{"compound": "Ta2Mo2CN", "space_group": "#119", "method": "MACE-MPA-0 (machine-learned potential)", "shear modulus (Hill average) [GPa]": 74.14, "Young's modulus (Hill average) [GPa]": 200.2, "elastic constant C11 [GPa]": 462.5, "elastic constant C12 [GPa]": 172.0, "elastic constant C13 [GPa]": 201.1, "elastic constant C33 [GPa]": 194.2}